First-principles data

With r²SCAN, we obtain for Cu4AuBi (space group F-43m) an avg. Bader charge (Cu) of 0.00 e, an avg. Bader charge (Au) of -0.45 e and an avg. Bader charge (Bi) of 0.47 e.

Calculations on Cs2LiCuF6 (space group P-3m1) with r²SCAN yield an opposite-spin valence band edge below the VBM of 0.51 eV and a conduction band edge splitting ΔEc between spin channels of 5.29 eV.

With r²SCAN, we obtain for Ga2GeS24V12 (space group Imm2, no. 44) a principal component of the electric field gradient at the gallium site of -1.02 ×10²¹ V/m², an EFG asymmetry (Ga) of 0.58, a magnitude of e²qQ/h at the Ga site of 4.21 MHz, a position of the highest-frequency peak in the gallium NQR spectrum of 2.22 MHz, a principal component of the electric field gradient at the germanium site of 1.33 ×10²¹ V/m² and an EFG asymmetry (Ge) of 0.13.

With r²SCAN, we obtain for a (331)-oriented surface of AuGaLi2 (space group F-43m, no. 216) a γ_surf of 0.9 J/m2.

Calculations on a germanium dopant on a titanium site in amorphous strontium-titanium-oxygen (20 at.% Sr, 20 at.% Ti and 60 at.% O) with HSE06 (remark: this method missed its lab check; a learned potential made the glass; only 2 of 6 sites gave a value) yield a site-to-site standard deviation of the vertical transition level (-1 → 0) relative to the valence band maximum of 0.06 eV.

Calculations on HgS2Zn (space group Pmn21, no. 31) with r²SCAN yield a frequency ω of the strongest infrared-active mode of 236 cm⁻¹, an intensity of the strongest IR band of 391 km/mol, an IR intensity summed over all modes of 1280 km/mol and a wavenumber of the highest-lying longitudinal polar phonon of 327 cm⁻¹.

With r2SCAN with HSE06 band edges, we obtain for a magnesium dopant on a beryllium site in zinc-blende BeS (optimal growth conditions for forming the defect) an energy of defect formation with the Fermi level at the gap centre of 0.98 eV.

With r²SCAN, we obtain for CdHf3N16Sc8Zr4 (space group R3m, no. 160) a minimum plasma energy over polarizations of 3.95 eV, an intermediate-to-maximum principal plasma frequency ratio of 1, a flat-surface absorptance averaged over the solar spectrum of 43 %, a daylight transmittance at a film thickness of 10 nm of 90 %, a plasmonic quality factor −ε1/ε2 at 633 nm of 1.27 and an optical reflectance for 633 nm light of 53 %.

With HSE06, we obtain for Cs2Pd2RhS4 (space group Fmmm) a calculated band gap of 1.4 eV.

With r²SCAN, we obtain for Ag4Ho3Sn4 (space group Immm, no. 71) a holmium 5d density of states at the Fermi energy per eV per holmium atom of 0.40, a silver 4d density of states at the Fermi energy per eV per silver atom of 0.041, a tin 5s density of states at the Fermi energy per eV per tin atom of 0.014 and a tin 5p density of states at the Fermi energy per eV per tin atom of 0.18.

With r²SCAN, we obtain for Co5La (space group Imma, no. 74) a per-atom electron population of the occupied La(5d) states of 2.6, a barycentre of the filled part of the La 5d band referenced to the Fermi energy of -2.91 eV, a per-atom electron population of the occupied La(4f) states of 0.2, a barycentre of the filled part of the La 4f band referenced to the Fermi energy of -2.00 eV, a per-atom electron population of the occupied Co(3d) states of 7.7 and a barycentre of the filled part of the Co 3d band referenced to the Fermi energy of -2.66 eV.

With r2SCAN+rVV10, we obtain for the platinum ditelluride–tungsten disulfide monolayer interface a work per unit area to rigidly separate the interface of 0.278 J/m2, a monolayer–substrate separation of 3.50 Å, a WF of the contact of 4.39 eV and a ΔE_vac on adding the sheet of 0.0748 eV.

With HSE06 + SOC, we obtain for AlP0.875Sb0.125/GaAs on GaAs(001) a conduction-band edge of GaAs above that of AlP0.875Sb0.125 of 0.239 eV, a valence-band edge of AlP0.875Sb0.125 above that of GaAs of -0.538 eV, a calculated band gap Eg of AlP0.875Sb0.125 of 1.603 eV and a calculated band gap Eg of GaAs of 1.304 eV.

Calculations on a vacancy on the selenium sublattice in Cd2Se3Zn (space group Imm2, no. 44) (2b site (0, 0.5, 0.72), under growth conditions most favorable to the defect) with r2SCAN+rVV10 with HSE06 band edges yield an energy of formation for net charge +2 with the electron chemical potential at the VBM of -0.21 eV, an energy of formation for net charge +1 with the electron chemical potential at the VBM of 1.22 eV, an energy of formation for net charge 0 with the electron chemical potential at the VBM of 1.86 eV, an energy of formation for net charge -1 with the electron chemical potential at the VBM of 3.91 eV and an energy of formation for net charge -2 with the electron chemical potential at the VBM of 5.76 eV.

With r²SCAN, we obtain for BiGa3 (space group P63/mmc, no. 194) a barycentre of the filled part of the Bi 6p band referenced to the Fermi energy of -2.79 eV.

With r2SCAN+rVV10, we obtain for Fe4NdP12 (space group Im-3, no. 204) a theoretical density of 5.23 g/cc, an E_compound − E_competing phases of 6 meV per atom and a DOS(EF) of 0.37 per eV per atom.

With r²SCAN, we obtain for BiMg3Pd12 (space group P4/mmm, no. 123) a minimum magnesium–palladium bond distance d_min of 2.76 Å, a minimum Pd–Pd interatomic distance of 2.76 Å and a minimum palladium–bismuth bond distance d_min of 2.83 Å.

With r2SCAN+rVV10, we obtain for zirconium silicate (110) on top of silver gallium telluride (110) a work per unit area to separate the interface into two free surfaces of 0.40 J/m2, a d_min (film–substrate) of 1.97 Å and an interfacial dipole of -0.02 eV.

Calculations on a (100)-oriented surface of C5Hf4Nb (space group I4/m, no. 87) (slab thickness = 7.2 Å) with HSE06 yield a density of electronic states g(E) within roughly 0.2 eV on either side of the Fermi level of 0.212 states/eV per atom.

With r²SCAN, we obtain for the (0001) surface of FeMoN2 (space group P63/mmc) (ending in half a plane of Fe over N) a work function Φ of 3.5 eV.

Calculations on a (110)-oriented surface of Ge2La3N11Si2Ti2 (space group P42bc, no. 106) with r²SCAN yield a γ_surf of 1.7 J/m2.

Calculations on Au5MgY4 (space group P4/mmm, no. 123) with r²SCAN yield a DOS at the Fermi level of 0.51 per eV per atom.

With r²SCAN, we obtain for Al2Co2Si (space group P-3m1, no. 164) (remark: metallic, and in good metals electrons carry most of the heat) an electronic part of the thermal conductivity at 300 K derived from the electrical resistivity via the W–F law of 62 W/m·K, a ratio of bulk to shear moduli (K/G) of 1.67, a longitudinal wave velocity of 7.76 km s⁻¹, a vt of 4.48 km s⁻¹, a mean sound velocity vm of 4.97 km s⁻¹, a TD of 635 K and an amorphous limit of the lattice thermal conductivity of 1.7 W/m·K.

Calculations on Sr2MnSi2O7 (space group P-421m) with r2SCAN+U yield a K0 of 91 GPa.

With r2SCAN+rVV10, we obtain for a-Sn–Te (11 at.% Sn and 89 at.% Te) (remark: a learned potential made the glass; this method failed its lab check; its conductivities tend to be low) an Allen–Feldman (AF) thermal conductivity at T = 300 K of 0.161 W/m·K and an α(300 K) of 0.140 mm²/s.

Calculations on C14H20O6 (space group P-1, no. 2) with r2SCAN + SOC yield a r2SCAN-calculated gap including spin-orbit effects of 3.59 eV.

Calculations on B2CLa2Ru2 (space group C2/m, no. 12) with r²SCAN yield a principal component of the electric field gradient at the lanthanum site of -9.04 ×10²¹ V/m², an EFG asymmetry (La) of 0.18, a magnitude of e²qQ/h at the La site of 45.0 MHz, a position of the highest-frequency peak in the lanthanum NQR spectrum of 9.61 MHz, a principal component of the electric field gradient at the ruthenium site of 5.00 ×10²¹ V/m² and an EFG asymmetry (Ru) of 0.91.

With r2SCAN+rVV10, we obtain for SSeW (space group P-3m1, no. 164) (T = 300 K) a median group velocity of heat-carrying phonons along the direction of lowest thermal conductivity of 1.3 km s⁻¹ and a median relaxation time τ of the heat carriers in the most thermally resistive direction of 130 ps.

With r2SCAN + SOC, we obtain for Sr2CaTe3 (space group P-3m1) a SOC-induced valence-band spin splitting of 0.00 meV, a VB spin-splitting coefficient α of 0.00 eV Å, a CB spin splitting of 0.00 meV and a spin-splitting parameter α of the conduction band of 0.00 eV Å.

Calculations on Ga2MgZn2 (space group I4/mmm, no. 139) with r²SCAN yield a plasma energy ħω_p of 7.36 eV, an rms band velocity at the Fermi level of 12.4 ×10⁵ m/s, a bulk resistivity × electron mean free path of 11.9 ×10⁻¹⁶ Ω m², a minimum plasma frequency of 5.43 eV, a largest principal plasma frequency of 8.15 eV and a resistivity × MFP along the best axis of 9.83 ×10⁻¹⁶ Ω m².

Calculations on Sc4FeAu3 (space group P4/mmm) with r²SCAN yield a minimum scandium–iron bond distance d_min of 2.81 Å and a minimum scandium–gold bond distance d_min of 2.91 Å.

With r2SCAN shifted to the HSE06 gap, we obtain for AgAuF5 (space group P-1) a principal refractive index at 589 nm (28° from b) of 1.76, a principal index of refraction at λ = 589 nm with vibration direction 18° from c of 2.00 and a real part of the refractive index for E ∥ a at 589 nm of 4.03.